DFT results

At the r2SCAN level, L10 MnIr shows a log moment slope with log volume of 0.95 and a hydrostatic bulk modulus of 224 GPa.

At the r2SCAN level, rhombohedral Hf2V3Mo in R-3m, #166 shows a log moment slope with log volume of 20.5 and a hydrostatic bulk modulus of 154 GPa.

According to r2SCAN, Ta6FeAs2 in P-62m has a log moment slope with log volume of 14.7 and a hydrostatic bulk modulus of 216 GPa.

At the r2SCAN level, orthorhombic NiIr3 in Imm2, #44 shows a log moment slope with log volume of 1.23 and a hydrostatic bulk modulus of 322 GPa.

According to r2SCAN, monoclinic Sc5NbGa6 in C2/m, #12 has a log moment slope with log volume of 1.24 and a hydrostatic bulk modulus of 90.1 GPa.

At the r2SCAN level, tetragonal Sr2CuOsO6 in I4/m, #87 shows a log moment slope with log volume of -0.05 and a hydrostatic bulk modulus of 135 GPa.

According to r2SCAN, ScCo2IrB in P4/mmm has a log moment slope with log volume of 2.77 and a hydrostatic bulk modulus of 172 GPa.

According to r2SCAN, tetragonal FeAlGe in I4mm, #107 has a log moment slope with log volume of 2.29 and a hydrostatic bulk modulus of 133 GPa.

According to r2SCAN, cubic ScFe4Sb12 in Im-3, #204 has a log moment slope with log volume of 3.95 and a hydrostatic bulk modulus of 73.3 GPa.

At the r2SCAN level, hexagonal SrFe3Ge2 in P63/mmc, #194 shows a log moment slope with log volume of 0.71 and a hydrostatic bulk modulus of 81.2 GPa.

According to r2SCAN, hexagonal La3NiWO6S3 in P63/m, #176 has a log moment slope with log volume of 0.47 and a hydrostatic bulk modulus of 113 GPa.

At the r2SCAN level, orthorhombic CeSi5 in Immm, #71 shows a log moment slope with log volume of 12.0 and a hydrostatic bulk modulus of 86.2 GPa.

At the r2SCAN level, cubic MnAlCr4S8 in F-43m, #216 shows a log moment slope with log volume of 0.47 and a hydrostatic bulk modulus of 89.3 GPa.

At the r2SCAN level, tetragonal CaPd2O4 in I41/a, #88 shows a log moment slope with log volume of 3.50 and a hydrostatic bulk modulus of 107 GPa.

At the r2SCAN level, tetragonal Hf3Fe2Cu in P4/mmm, #123 shows a log moment slope with log volume of 3.25 and a hydrostatic bulk modulus of 136 GPa.

At the r2SCAN level, trigonal Mn6CN2 in P-31m, #162 shows a log moment slope with log volume of 1.24 and a hydrostatic bulk modulus of 90.9 GPa.

At the r2SCAN level, tetragonal V3Cr2Ga in P4/mmm, #123 shows a log moment slope with log volume of 3.93 and a hydrostatic bulk modulus of 122 GPa.

According to r2SCAN, monoclinic MnFe2 in C2/m, #12 has a log moment slope with log volume of 0.86 and a hydrostatic bulk modulus of 117 GPa.

According to r2SCAN+rVV10, Ti3AsTe3 in P63/m has a log moment slope with log volume of 0.78 and a hydrostatic bulk modulus of 52.2 GPa.

According to r2SCAN+rVV10, trigonal Ta2MoSe2S4 in P3m1, #156 has a log moment slope with log volume of 1.06 and a hydrostatic bulk modulus of 35.6 GPa.

At the r2SCAN level, rhombohedral Mn3Ti3S8 in R-3m, #166 shows a log moment slope with log volume of 0.46 and a hydrostatic bulk modulus of 78.5 GPa.

At the r2SCAN level, orthorhombic ZnMnCrS4 in Imma, #74 shows a log moment slope with log volume of 0.43 and a hydrostatic bulk modulus of 89.2 GPa.

According to r2SCAN, orthorhombic Mn5Fe5Si6 in Amm2, #38 has a log moment slope with log volume of 0.96 and a hydrostatic bulk modulus of 159 GPa.

According to r2SCAN, monoclinic La2CoCuGa in P21/m, #11 has a log moment slope with log volume of 1.18 and a hydrostatic bulk modulus of 43.0 GPa.